Calculated properties

CsAu3S2 in P-3m1; r²SCAN shifted to the HSE06 gap + spin-orbit coupling; refractive index at 589 nm (across c): 2.82; refractive index at 589 nm (along c): 2.43
hexagonal MoTe2(0001) with a zinc-blende ZnTe(110) overlayer, coincidence cell 2; r²SCAN+rVV10; work of separation: 0.205 J/m²; shortest distance across: 3.74 Å; interface dipole: -0.0292 eV
Ca2NiP in Amm2; DFT (r2SCAN); field gradient Vzz (Ni): -4.61 ×10²¹ V/m²; field gradient's asymmetry (Ni): 0.18; quadrupole coupling size (Ni): 18.0 MHz; highest NQR line (Ni): 9.07 MHz; field gradient Vzz (P): 2.47 ×10²¹ V/m²; field gradient's asymmetry (P): 0.04
Ti6ON5 in C2/m; PBEsol+DMFT at 600 K, paramagnetic; mass enhancement by DMFT: 1.23; electronic heat capacity coefficient γ by DMFT, per formula unit: 16.5 mJ/(mol K²); instantaneous local moment by DMFT: 1.445 μB; lasting local moment by DMFT: 0.13 μB; paramagnet's gap by DMFT: 0.0 eV
C7H16F3NO3S in P-1; r²SCAN+rVV10; energy above hull: 180 meV/atom; cohesive energy: 4.16 eV/atom; density: 1.46 g/cm³
ZnMg2SeS2 in Cmc21, lithium substitutional on zinc; r²SCAN with HSE06 band edges (remark: further charges may be stable); zero phonon line (electron capture at charge 0): 2.68 eV; relaxation energy (electron capture at charge 0): 0.73 eV; mean phonon energy (electron capture at charge 0): 29 meV; lower bound on the Huang Rhys factor (electron capture at charge 0): 24.9; classical barrier to nonradiative capture (electron capture at charge 0): 1.31 eV; emission peak if radiative (electron capture at charge 0): 1.95 eV
aluminium antimonide in P42/mnm; HSE06 + spin-orbit coupling; undoped conductivity over relaxation time (600 K): 6.4e-05 ×10¹⁸ per Ω m s; undoped conductivity over relaxation time (900 K): 0.0049 ×10¹⁸ per Ω m s
silver aluminium telluride in I-42d, iodine substitutional on tellurium; r²SCAN+rVV10 with HSE06 band edges; zero phonon line (hole capture at charge 0): 1.57 eV; relaxation energy (hole capture at charge 0): 0.58 eV; emission peak if radiative (hole capture at charge 0): 0.99 eV; emission width at 300 K (hole capture at charge 0): 0.41 eV
Pd3La2Si2 in C2/m; DFT (r2SCAN); elastic constant (C44): 35.7 GPa; elastic constant (C55): 29.2 GPa; elastic constant (C66): 28.6 GPa; elastic constant (C15): -4.5 GPa; elastic constant (C25): -15.3 GPa; elastic constant (C35): 6.3 GPa
BiAgRb2F6 in P21/c; DFT (r2SCAN); formation energy: -2.46 eV per atom
Na6MgS4 in P63mc, Na on Mg's site, in the growth that favours it most; r²SCAN with HSE06 band edges; formation energy with Fermi level in mid gap: 0.58 eV
V3S in I-42m; DFT (r2SCAN); nearest neighbours (V–S): 2.32 Å
AuTi4SiC2 in P-6m2; DFT (r2SCAN); plasma frequency: 2.92 eV; rms Fermi velocity: 2.76 ×10⁵ m/s; resistivity times mean free path: 18.7 ×10⁻¹⁶ Ω m²; lowest plasma frequency: 2.40 eV; highest plasma frequency: 3.14 eV; resistivity times mean free path along best axis: 16.7 ×10⁻¹⁶ Ω m²
Ga6P2As3Sb in P-4m2; DFT (r2SCAN); lowest optical phonon at the zone centre (negative if imaginary): 50.80 cm⁻¹
CoAgCl3 in Cmc21; rVV10 (remark: not the ground state); lowest optical phonon at the zone centre (negative if imaginary): 19.60 cm⁻¹
RhTaHf2 in P4/mmm; DFT (r2SCAN); formation energy: -0.45 eV per atom